We ran MACE-MPA-0 (machine-learned potential) on Nb2Ru (space group P-3m1, #164) and found that its unit cell volume (Z = 2) is 99.55 Å³. When MoIr4Al5 (space group P4/mmm, #123) is calculated with HSE06 hybrid DFT, the unit cell volume is 136.1 Å³, the number of atoms in the cell is 10 and the volume per atom is 13.61 Å³. We ran SevenNet-0 (machine-learned potential) on BaInGe (space group Pnma) and found that its unit cell volume is 371.5 Å³ and its number of formula units Z is 4. We ran DFT (PBEsol) on AuScSe2 (space group P3m1, #156) and found that its unit cell volume (Z = 1) is 98.29 Å³. We ran GFN1-xTB (tight binding) on W7Nb (space group C2/m) and found that its unit cell volume (Z = 2) is 267.2 Å³. When K2LiScP2 (space group Ibam, #72) is calculated with r2SCAN+rVV10, the unit cell volume is 602.9 Å³ and the number of formula units Z is 4. We ran DFT (PBEsol) on Mg2ZnHgTe4 (space group Amm2, #38) and found that its unit cell volume is 1031 Å³ and its number of atoms in the cell is 32. When Zr5Zn (space group P4/mmm, #123) is calculated with r2SCAN meta-GGA, the unit cell volume (Z = 1) is 130.9 Å³.